DFT results

formula	symmetry	method	energy offset between the first and second valence bands [eV]
NaLi$_{2}$CuS$_{2}$	Ibam, #72	DFT (r2SCAN)	0.19